Computed values

## In5GaAsP3Sb2 [P1]
HSE06 hybrid DFT results
volume: 28 Å³ per atom

## tetragonal CaMoO4(001) contacted by CrB-type NiB(110)
r²SCAN+rVV10 with HSE06 band edges results
remark: this method failed a lab check: a barrier's change between two metals on one substrate
electron barrier: 0.66 eV
hole barrier: 4.16 eV